DFT results

According to r²SCAN+rVV10, C16H20MnN6O8 (P-1) has a hull distance of 173 meV atom⁻¹, an energy of cohesion of 4.86 eV per atom and a ρ of 1.83 g/cc.